Computed values

At the PET-MAD-S 1.6 (machine-learned potential) level, NbHf2N2 [R3m] shows a conventional cell volume (hexagonal axes) of 200.2 Å³, a number of formula units Z of 3 and a volume per atom of 13.34 Å³.
At the DFT (PBE) level, ZrTaMo2Si4 [Pmm2] shows a conventional cell volume of 127.6 Å³ and a number of atoms in the cell of 8.
At the MACE-MPA-0 (machine-learned potential) level, chalcopyrite MgGeAs2 shows a conventional cell volume of 410.2 Å³, a number of formula units Z of 4 and a volume per atom of 25.64 Å³.
According to hybrid DFT (HSE06), L10 CdPd has a conventional cell volume of 34.19 Å³ and a number of atoms in the cell of 2.
At the DFT (r2SCAN) level, Pd4MgCa2Si3 [P-4m2] shows a conventional cell volume of 180.9 Å³ and a number of atoms in the cell of 10.
At the r2SCAN+rVV10 level, MnYSbO [P4/nmm] shows a conventional cell volume of 154.1 Å³ and a number of atoms in the cell of 8.
According to DFT (r2SCAN), SnIn3Rh3 [P2_1/m] has a conventional cell volume (14 atoms) of 256.9 Å³.
According to r2SCAN+rVV10, CsBSe2 [Cmce] has a conventional cell volume (Z = 8) of 1029 Å³.
At the MACE-MPA-0 (machine-learned potential) level, IrBaO3 [P6_3mc] shows a conventional cell volume (10 atoms) of 151.9 Å³.
At the DFT (r2SCAN) level, Pr24Mg7Hf [P4/mmm] shows a conventional cell volume (32 atoms) of 1041 Å³.
At the DFT (r2SCAN) level, MoCrLa2O6 [P2_1/c] shows a conventional cell volume of 250.0 Å³ and a number of formula units Z of 2.
According to DFT (r2SCAN), Ga2VZr2 [P4/mbm] has a conventional cell volume of 184.7 Å³ and a number of formula units Z of 2.
According to PET-MAD-S 1.6 (machine-learned potential), BaCu2S2 [I4/mmm] has a conventional cell volume (10 atoms) of 190.1 Å³.
At the optB88-vdW level, rutile OsO2 shows a conventional cell volume (Z = 2) of 64.97 Å³.
At the DFT (r2SCAN) level, Sn2Pd4La [I4/mcm] shows a conventional cell volume of 560.3 Å³, a number of formula units Z of 4 and a volume per atom of 20.01 Å³.
At the hybrid DFT (HSE06) level, K4AuI2Cl [Cmmm] shows a conventional cell volume of 661.8 Å³, a number of atoms in the cell of 16 and a volume per atom of 41.36 Å³.
At the DFT (PBE) level, HgPbCs2Br6 [P4/mmm] shows a conventional cell volume of 400.9 Å³ and a number of formula units Z of 1.
At the MACE-MPA-0 (machine-learned potential) level, FeTiLa2O6 [Amm2] shows a conventional cell volume (20 atoms) of 416.2 Å³.
At the SevenNet-0 (machine-learned potential) level, MgCNi3 [Pm-3m] shows a conventional cell volume of 55.36 Å³ and a number of formula units Z of 1.
At the DFT-LDA level, 1T-ZrSe2 shows a conventional cell volume of 70.06 Å³ and a number of atoms in the cell of 3.
At the DFT (PBEsol) level, Mn2IrO4 [Cmmm] shows a conventional cell volume (14 atoms) of 152.5 Å³.
At the r2SCAN+rVV10 level, PtK2Cs2C2I2 [C2/m] shows a conventional cell volume (Z = 2) of 657.4 Å³.
According to DFT (r2SCAN), NaLaTl2I6 [R3] has a conventional cell volume (hexagonal axes) of 1373 Å³, a number of formula units Z of 3 and a volume per atom of 45.76 Å³.
At the hybrid DFT (HSE06) level, TaLaO4 [I4_1/a] shows a conventional cell volume (24 atoms) of 338.5 Å³.
At the hybrid DFT (HSE06) level, Y3Ir2Cu [P4/mmm] shows a conventional cell volume (6 atoms) of 122.0 Å³ and a volume per atom of 20.34 Å³.
According to PET-MAD-S 1.6 (machine-learned potential), Zr2HfN3 [P-6m2] has a conventional cell volume of 142.3 Å³ and a number of formula units Z of 2.
At the SevenNet-l3i5+D3(BJ) (machine-learned potential) level, GeSiO4 [P2_1] shows a conventional cell volume of 182.5 Å³ and a number of atoms in the cell of 12.
According to DFT (r2SCAN), NiCo3 [Fm-3m] has a conventional cell volume (16 atoms) of 174.1 Å³.
At the DFT (r2SCAN) level, FeCoRhIr [Pmmm] shows a conventional cell volume (4 atoms) of 52.04 Å³.
At the DFT (r2SCAN) level, Al3Ir2 [I4/mmm] shows a conventional cell volume of 138.9 Å³, a number of formula units Z of 2 and a volume per atom of 13.89 Å³.
At the r2SCAN+D3(BJ) level, TaZrScO6 [P4_2nm] shows a conventional cell volume (Z = 2) of 217.8 Å³.
According to DFT (PBEsol), ThCo2As2 [P4/nmm] has a conventional cell volume of 157.9 Å³ and a number of formula units Z of 2.